According to r²SCAN, K2CdP2O6 (C2/m) has a heat of formation of -2.21 eV per atom.

According to r2SCAN+D4, Os2Si3 (Pbcn) has a heat of formation of -0.47 eV per atom. In the lab, it shows a formation enthalpy of -49.5 kcal/mol (298 K).

According to r2SCAN+rVV10, CaRe2O8 (P-3m1) has a heat of formation of -2.16 eV per atom.

At the MACE-MPA-0 (machine-learned potential) level, tetragonal Cu₃Pt₅ (P4/mmm, no. 123) shows a heat of formation of -0.12 eV per atom.

At the r²SCAN level, triclinic Al₂Ga₇Mg₂ (P1̄, no. 2) shows a heat of formation of 0.03 eV per atom.

At the r2SCAN+D3(BJ)-ATM level, tetragonal YLiTe₂ (I4₁/amd, no. 141) shows a heat of formation of -1.53 eV per atom.

According to r2SCAN+rVV10, PaOBr3 (C2/m) has a heat of formation of -2.27 eV per atom.

At the r2SCAN+rVV10 level, K2TcI2Br4 (C2/m) shows a heat of formation of -1.14 eV per atom.